Computed values

When monoclinic CaAu2Sb2 in P2_1/m is calculated with r2SCAN+rVV10, the ΔE_hull is 62 meV per atom, the atomization energy per atom is 3.59 eV/atom, the N(E_F) is 0.17 per eV per atom, the Sommerfeld parameter γ from the bare DOS at E_F is 2.05 mJ/(mol K²), the volumetric mass density is 9.05 g/cm^3 and the spin-orbit-corrected formation energy per atom is -0.502 eV/atom.
We ran r2SCAN on tetragonal Ba2Ni in P4_2/mnm and found that its ΔE_hull is 100 meV per atom, its atomization energy per atom is 2.82 eV/atom, its N(E_F) is 0.39 per eV per atom, its Sommerfeld parameter γ from the bare DOS at E_F is 2.76 mJ/(mol K²) and its volumetric mass density is 4.45 g/cm^3.
When trigonal TiVInC in P-3m1 is calculated with r2SCAN, the ΔE_hull is 5 meV per atom, the atomization energy per atom is 5.45 eV/atom, the N(E_F) is 0.50 per eV per atom, the Sommerfeld parameter γ from the bare DOS at E_F is 4.76 mJ/(mol K²) and the volumetric mass density is 6.62 g/cm^3.
We ran r2SCAN on monoclinic ZnGe13Si17P in Pm and found that its ΔE_hull is 41 meV per atom, its atomization energy per atom is 4.19 eV/atom, its N(E_F) is 0.12 per eV per atom, its Sommerfeld parameter γ from the bare DOS at E_F is 9.3 mJ/(mol K²) and its volumetric mass density is 3.73 g/cm^3.
We ran r2SCAN on Ba2In7Ge in P-4m2 and found that its ΔE_hull is 24 meV per atom, its atomization energy per atom is 2.95 eV/atom, its N(E_F) is 0.26 per eV per atom, its Sommerfeld parameter γ from the bare DOS at E_F is 6.1 mJ/(mol K²) and its volumetric mass density is 6.44 g/cm^3.
We ran r2SCAN+rVV10 on monoclinic Ag5Br4F2 in C2/m and found that its ΔE_hull is 74 meV per atom, its atomization energy per atom is 2.75 eV/atom, its N(E_F) is 0.46 per eV per atom, its Sommerfeld parameter γ from the bare DOS at E_F is 11.9 mJ/(mol K²) and its volumetric mass density is 5.95 g/cm^3.
When τ-Mo2Co21B6 is calculated with r2SCAN, the ΔE_hull is 31 meV per atom, the atomization energy per atom is 5.22 eV/atom, the N(E_F) is 0.76 per eV per atom, the Sommerfeld parameter γ from the bare DOS at E_F is 51.9 mJ/(mol K²) and the volumetric mass density is 8.81 g/cm^3.
We ran r2SCAN on cubic VOs in Pm-3m and found that its ΔE_hull is 13 meV per atom, its atomization energy per atom is 6.72 eV/atom, its N(E_F) is 0.76 per eV per atom, its Sommerfeld parameter γ from the bare DOS at E_F is 3.60 mJ/(mol K²), its volumetric mass density is 14.69 g/cm^3 and its spin-orbit-corrected formation energy per atom is -0.319 eV/atom.
When Ca2IrPdSn4 in Amm2 is calculated with r2SCAN, the ΔE_hull is 9 meV per atom, the atomization energy per atom is 4.20 eV/atom, the N(E_F) is 0.37 per eV per atom, the Sommerfeld parameter γ from the bare DOS at E_F is 6.88 mJ/(mol K²), the volumetric mass density is 7.81 g/cm^3 and the spin-orbit-corrected formation energy per atom is -0.640 eV/atom.
We ran r2SCAN on cubic La4Rh7As6 in Im-3m and found that its ΔE_hull is 93 meV per atom, its atomization energy per atom is 5.21 eV/atom, its N(E_F) is 0.56 per eV per atom, its Sommerfeld parameter γ from the bare DOS at E_F is 22.4 mJ/(mol K²) and its volumetric mass density is 8.94 g/cm^3.
We ran r2SCAN on orthorhombic Sc2Ni2Ga in Cmmm and found that its ΔE_hull is 51 meV per atom, its atomization energy per atom is 4.60 eV/atom, its N(E_F) is 0.56 per eV per atom, its Sommerfeld parameter γ from the bare DOS at E_F is 6.55 mJ/(mol K²) and its volumetric mass density is 5.74 g/cm^3.
We ran r2SCAN on tetragonal Zr4MnCu in P4/mcc and found that its ΔE_hull is 53 meV per atom, its atomization energy per atom is 5.03 eV/atom, its N(E_F) is 1.18 per eV per atom, its Sommerfeld parameter γ from the bare DOS at E_F is 16.62 mJ/(mol K²) and its volumetric mass density is 6.87 g/cm^3.
We ran r2SCAN+rVV10 on Ta2WSeS5 in Cm and found that its ΔE_hull is 21 meV per atom, its atomization energy per atom is 5.84 eV/atom, its N(E_F) is 0.52 per eV per atom, its Sommerfeld parameter γ from the bare DOS at E_F is 10.98 mJ/(mol K²), its volumetric mass density is 7.46 g/cm^3 and its spin-orbit-corrected formation energy per atom is -1.043 eV/atom.
We ran r2SCAN on orthorhombic Ru5Si3 in Pbam and found that its ΔE_hull is 38 meV per atom, its atomization energy per atom is 6.14 eV/atom, its N(E_F) is 0.66 per eV per atom, its Sommerfeld parameter γ from the bare DOS at E_F is 12.48 mJ/(mol K²) and its volumetric mass density is 9.52 g/cm^3.
We ran r2SCAN on rhombohedral Ba6AuIn in R-3 and found that its ΔE_hull is 89 meV per atom, its atomization energy per atom is 2.56 eV/atom, its N(E_F) is 0.90 per eV per atom, its Sommerfeld parameter γ from the bare DOS at E_F is 17.04 mJ/(mol K²), its volumetric mass density is 4.07 g/cm^3 and its spin-orbit-corrected formation energy per atom is -0.305 eV/atom.
When tetragonal NbGaSb in P4/nmm is calculated with r2SCAN, the ΔE_hull is 40 meV per atom, the atomization energy per atom is 4.25 eV/atom, the N(E_F) is 0.44 per eV per atom, the Sommerfeld parameter γ from the bare DOS at E_F is 3.09 mJ/(mol K²), the volumetric mass density is 8.16 g/cm^3 and the spin-orbit-corrected formation energy per atom is -0.308 eV/atom.
We ran r2SCAN on orthorhombic Y2Ga2Sn in Cmmm and found that its ΔE_hull is 79 meV per atom, its atomization energy per atom is 4.16 eV/atom, its N(E_F) is 0.47 per eV per atom, its Sommerfeld parameter γ from the bare DOS at E_F is 5.55 mJ/(mol K²), its volumetric mass density is 6.23 g/cm^3 and its spin-orbit-corrected formation energy per atom is -0.727 eV/atom.
We ran r2SCAN on BaAl3Ge2 in C2/m and found that its ΔE_hull is 101 meV per atom, its atomization energy per atom is 3.74 eV/atom, its N(E_F) is 0.17 per eV per atom, its Sommerfeld parameter γ from the bare DOS at E_F is 2.46 mJ/(mol K²) and its volumetric mass density is 4.29 g/cm^3.
We ran r2SCAN on rhombohedral Tl2CeOs3O12 in R-3m and found that its ΔE_hull is 97 meV per atom, its atomization energy per atom is 5.14 eV/atom, its N(E_F) is 0.34 per eV per atom, its Sommerfeld parameter γ from the bare DOS at E_F is 14.6 mJ/(mol K²), its volumetric mass density is 7.75 g/cm^3 and its spin-orbit-corrected formation energy per atom is -1.425 eV/atom.
When monoclinic La7NiPt4 in Cm is calculated with r2SCAN, the ΔE_hull is 33 meV per atom, the atomization energy per atom is 5.47 eV/atom, the N(E_F) is 0.80 per eV per atom, the Sommerfeld parameter γ from the bare DOS at E_F is 22.7 mJ/(mol K²), the volumetric mass density is 8.60 g/cm^3 and the spin-orbit-corrected formation energy per atom is -0.873 eV/atom.
We ran r2SCAN on monoclinic Ba2Au3In2 in C2/m and found that its ΔE_hull is 91 meV per atom, its atomization energy per atom is 3.37 eV/atom, its N(E_F) is 0.43 per eV per atom, its Sommerfeld parameter γ from the bare DOS at E_F is 7.14 mJ/(mol K²), its volumetric mass density is 8.44 g/cm^3 and its spin-orbit-corrected formation energy per atom is -0.638 eV/atom.
We ran r2SCAN on tetragonal Co2GaAl in P4/mmm and found that its ΔE_hull is 0.0 meV per atom, its atomization energy per atom is 4.34 eV/atom, its N(E_F) is 0.29 per eV per atom, its Sommerfeld parameter γ from the bare DOS at E_F is 2.68 mJ/(mol K²) and its volumetric mass density is 7.75 g/cm^3.
When tetragonal Ca2Cu3GaAl4 in P-4m2 is calculated with r2SCAN, the ΔE_hull is 79 meV per atom, the atomization energy per atom is 3.62 eV/atom, the N(E_F) is 0.39 per eV per atom, the Sommerfeld parameter γ from the bare DOS at E_F is 9.2 mJ/(mol K²) and the volumetric mass density is 4.09 g/cm^3.
When rhombohedral FeIr2Pd in R-3m is calculated with r2SCAN, the ΔE_hull is 114 meV per atom, the atomization energy per atom is 5.77 eV/atom, the N(E_F) is 1.10 per eV per atom, the Sommerfeld parameter γ from the bare DOS at E_F is 10.36 mJ/(mol K²), the volumetric mass density is 16.33 g/cm^3 and the spin-orbit-corrected formation energy per atom is -0.028 eV/atom.
We ran r2SCAN on tetragonal Zr3FePd12 in P4/mmm and found that its ΔE_hull is 0.0 meV per atom, its atomization energy per atom is 5.11 eV/atom, its N(E_F) is 0.11 per eV per atom, its Sommerfeld parameter γ from the bare DOS at E_F is 4.2 mJ/(mol K²) and its volumetric mass density is 10.68 g/cm^3.
We ran r2SCAN on Nb2PtAu in P4/mmm and found that its ΔE_hull is 51 meV per atom, its atomization energy per atom is 5.89 eV/atom, its N(E_F) is 0.65 per eV per atom, its Sommerfeld parameter γ from the bare DOS at E_F is 6.16 mJ/(mol K²), its volumetric mass density is 14.36 g/cm^3 and its spin-orbit-corrected formation energy per atom is -0.417 eV/atom.
We ran r2SCAN on Ta3V2Ru in P4/mmm and found that its ΔE_hull is 56 meV per atom, its atomization energy per atom is 6.82 eV/atom, its N(E_F) is 0.87 per eV per atom, its Sommerfeld parameter γ from the bare DOS at E_F is 12.36 mJ/(mol K²), its volumetric mass density is 13.23 g/cm^3 and its spin-orbit-corrected formation energy per atom is -0.238 eV/atom.
When monoclinic Ca2CuAu in P2_1/m is calculated with r2SCAN, the ΔE_hull is 20 meV per atom, the atomization energy per atom is 3.36 eV/atom, the N(E_F) is 0.55 per eV per atom, the Sommerfeld parameter γ from the bare DOS at E_F is 5.24 mJ/(mol K²), the volumetric mass density is 5.78 g/cm^3 and the spin-orbit-corrected formation energy per atom is -0.501 eV/atom.
When rhombohedral La8Sn3Te4S in R-3m is calculated with r2SCAN+rVV10, the ΔE_hull is 28 meV per atom, the atomization energy per atom is 5.18 eV/atom, the N(E_F) is 0.34 per eV per atom, the Sommerfeld parameter γ from the bare DOS at E_F is 12.8 mJ/(mol K²), the volumetric mass density is 6.21 g/cm^3 and the spin-orbit-corrected formation energy per atom is -1.602 eV/atom.
When monoclinic Sc4Pd2Zn5 in P2/m is calculated with r2SCAN, the ΔE_hull is 111 meV per atom, the atomization energy per atom is 3.36 eV/atom, the N(E_F) is 0.58 per eV per atom, the Sommerfeld parameter γ from the bare DOS at E_F is 15.0 mJ/(mol K²) and the volumetric mass density is 6.05 g/cm^3.
We ran r2SCAN on La2Ni4ZnP3 in P-4m2 and found that its ΔE_hull is 58 meV per atom, its atomization energy per atom is 4.75 eV/atom, its N(E_F) is 0.56 per eV per atom, its Sommerfeld parameter γ from the bare DOS at E_F is 13.1 mJ/(mol K²) and its volumetric mass density is 7.16 g/cm^3.
We ran r2SCAN+rVV10 on monoclinic Ag7Te5 in C2/m and found that its ΔE_hull is 85 meV per atom, its atomization energy per atom is 2.88 eV/atom, its N(E_F) is 0.43 per eV per atom, its Sommerfeld parameter γ from the bare DOS at E_F is 12.0 mJ/(mol K²), its volumetric mass density is 7.81 g/cm^3 and its spin-orbit-corrected formation energy per atom is 0.018 eV/atom.